Simulation summary

[r2SCAN] 211 MAX phase AlCTa2: free-carrier plasma energy without interband screening = 5.00 eV, minimum unscreened plasma energy over polarizations = 2.48 eV, first (lowest) plasmon energy = 21.37 eV, solar-weighted absorptance of an optically thick sample = 47 %, T_lum (film thickness 10 nm) = 30 %, width of the photon-energy range with hyperbolic dispersion = 0.00 eV
[r2SCAN] TiTa4Mo in C2/m: DOS at EF with SOC = 1.18 per eV per atom
[r2SCAN+rVV10 with HSE06 band edges] Rh2P(110)/LaAsTe(100) (remark: this method failed a lab check: a barrier's change between two metals on one substrate): φBn = 0.240 eV, φBp = 0.215 eV
[r2SCAN+rVV10] CsCuSbSe3 in #11: formation energy per atom = -0.59 eV/atom